Simulation summary

Sr2ScMoO6 [C2/m, no. 12]
functional: r2SCAN+U
conduction-band density-of-states effective mass: 2.0 m_e
effective density of states for electrons at T = 300 K: 6.9e+19 cm⁻³
spacing of the two lowest conduction bands in the spin channel of the CBM: 0.11 eV
hole eff. mass: 5.9 m_e
effective hole mass for density of states calculations: 15 m_e
effective density of states at the valence band edge at 300 K: 1.4e+21 cm⁻³

KCu4P3 [R-3m, no. 166]
functional: DFT (LDA)
heat of formation: -0.06 eV/atom

CaCuMg30O32 [P4/mmm], at 300 K
functional: DFT (r2SCAN)
κL ∥ a (within one 100 nm grain): 10 W m-1 K-1
κL along b in a single 100 nm grain: 10 W m-1 K-1
κL along c in a single 100 nm grain: 12 W m-1 K-1

Cs2TlBiCl6 [Fm-3m, no. 225]
functional: DFT (PBEsol)
volume: 36.1 Å3/atom